Computed values

SOGGA gives rock-salt CrC (+1.6% biaxial strain in the (110) plane, other dimensions held) a lowest q = 0 optical phonon frequency ν_opt (minus sign if imaginary) of 462.3 cm-1. HSE06 predicts that tetragonal SrNb2Si2C (space group P4/mmm) has a lowest q = 0 optical phonon frequency ν_opt (minus sign if imaginary) of 131.7 cm-1. r2SCAN+D3(BJ) predicts that orthorhombic AgHS (space group Aem2) (-0.75% biaxial strain in the (100) plane) (remark: doubtful: it relaxed to a cell whose proportions differ from the given one's by over 8%) has a lowest q = 0 optical phonon frequency ν_opt (minus sign if imaginary) of 49.66 cm-1. PBEsol predicts that monoclinic ordered Mg0.25Hg0.75S0.5Te0.5 (space group Pm) (-0.8% biaxial strain in the (001) plane) has a lowest q = 0 optical phonon frequency ν_opt (minus sign if imaginary) of 13.36 cm-1. Stillinger-Weber (force field) predicts that wurtzite ZnS (space group P63mc) (-1.5% biaxial strain in the (11-20) plane) has a lowest q = 0 optical phonon frequency ν_opt (minus sign if imaginary) of 94.98 cm-1. PBEsol gives orthorhombic ordered Ga0.125Al0.875N (space group Cmmm) a lowest q = 0 optical phonon frequency ν_opt (minus sign if imaginary) of 176.1 cm-1, a mean κ_lat (T = 300 K) of 31.92 W/(m·K) and a directionally averaged lattice thermal conductivity at 300 K without isotope scattering of 32.06 W/(m·K). PBEsol predicts that orthorhombic Ba2PbF6 (space group Immm) (+0.8% biaxial strain in the (010) plane) has a lowest q = 0 optical phonon frequency ν_opt (minus sign if imaginary) of 27.88 cm-1. SevenNet-0 (machine-learned potential) gives orthorhombic MoNbRu4Co2 (space group Pmm2) a lowest q = 0 optical phonon frequency ν_opt (minus sign if imaginary) of 68.31 cm-1. HSE06 gives hexagonal CoB2 (space group P6_3/mmc) a lowest q = 0 optical phonon frequency ν_opt (minus sign if imaginary) of 262.5 cm-1. r2SCAN gives L12 AgCu3 a lowest q = 0 optical phonon frequency ν_opt (minus sign if imaginary) of 126.6 cm-1. PET-OMat-S (machine-learned potential) gives tetragonal LiAg2SbS4 (space group I-4) (-1% uniaxial strain along [110]) a lowest q = 0 optical phonon frequency ν_opt (minus sign if imaginary) of 29.84 cm-1. MACE-MPA-0 (machine-learned potential) predicts that Hg5Se3Te2 (space group R3m) (on the lattice of Cd5Se3Te2) has a lowest q = 0 optical phonon frequency ν_opt (minus sign if imaginary) of 17.72 cm-1. PET-OMat-S (machine-learned potential) gives rhombohedral Ba2Rh2Zn (space group R-3m) (-2.4% biaxial strain in the (0001) plane, other dimensions held) a lowest q = 0 optical phonon frequency ν_opt (minus sign if imaginary) of 30.94 cm-1. r2SCAN predicts that orthorhombic SiCN2 (space group Pmn2_1) (+3% biaxial strain in the (001) plane) has a lowest q = 0 optical phonon frequency ν_opt (minus sign if imaginary) of 97.95 cm-1, an average ε∞ of 5.204 and a static refractive index n(0) averaged over directions of 2.281. PBEsol gives orthorhombic RbAgH2Cl4 (space group I222) (on the lattice of RbAgH2Br4) a lowest q = 0 optical phonon frequency ν_opt (minus sign if imaginary) of -31.86 cm-1, an average ε∞ of 2.637 and a static refractive index n(0) averaged over directions of 1.624. rev-vdW-DF2 gives trigonal SrLi2S2 (space group P-3m1) a lowest q = 0 optical phonon frequency ν_opt (minus sign if imaginary) of 155.9 cm-1. r2SCAN gives tetragonal CaPd2Zn2 (space group I4/mmm) a lowest q = 0 optical phonon frequency ν_opt (minus sign if imaginary) of 70.66 cm-1. HISS gives MgPdZn2 (space group P4/mmm) a lowest q = 0 optical phonon frequency ν_opt (minus sign if imaginary) of 113.1 cm-1. N12 gives tetragonal AgCuIn2Te4 (space group I-42m) (+2% biaxial strain in the (001) plane) a lowest q = 0 optical phonon frequency ν_opt (minus sign if imaginary) of 39.54 cm-1. PET-OMat-S (machine-learned potential) gives rhombohedral ordered Cd0.2Zn0.8Se0.4Te0.6 (space group R3m) (+2% uniaxial strain along [1-100]) a lowest q = 0 optical phonon frequency ν_opt (minus sign if imaginary) of 27.12 cm-1. r2SCAN predicts that orthorhombic Ti2TaAl3 (space group Cmmm) has a lowest q = 0 optical phonon frequency ν_opt (minus sign if imaginary) of 193.3 cm-1. SevenNet-l3i5 (machine-learned potential) gives monoclinic ordered Ga0.75Al0.25P0.75Sb0.25 (space group Cm) a lowest q = 0 optical phonon frequency ν_opt (minus sign if imaginary) of 67.93 cm-1. r2SCAN gives rhombohedral ordered Mg0.2Hg0.8Se0.4Te0.6 (space group R3m) a lowest q = 0 optical phonon frequency ν_opt (minus sign if imaginary) of 16.19 cm-1. PET-MAD-S 1.6 (machine-learned potential) gives trigonal Ga2AlBP4 (space group P3m1) (+3% biaxial strain in the (10-10) plane, other dimensions held) a lowest q = 0 optical phonon frequency ν_opt (minus sign if imaginary) of 79.20 cm-1.